Calculated properties

According to r²SCAN, CuPt-ordered InGaP2 (space group R3m) has a Fröhlich binding energy for holes of 11 meV and a large-polaron binding energy for electrons of 6 meV.

At the r²SCAN level, luzonite Ga3AlAs4 (space group P-43m) shows a Fröhlich binding energy for holes of 7 meV and a large-polaron binding energy for electrons of 3 meV.